1. CrGe₂ in I4/mmm: r2SCAN meta-GGA unit cell volume 81.67 Å³, number of atoms in the cell 6
2. Al₃LuO₆ in R3: MACE-MPA-0+D3(BJ) (machine-learned potential) unit cell volume (hexagonal axes, Z = 3) 286.6 Å³, volume per atom 9.553 Å³
3. ordered Hf₀.₅Zr₀.₅ in P6̄m2: r2SCAN meta-GGA unit cell volume 45.73 Å³, number of atoms in the cell 2, volume per atom 22.86 Å³
4. Fe2(PO4)F3 in Ima2: DFT (PBE) unit cell volume 660.0 Å³, number of formula units Z 4, volume per atom 16.50 Å³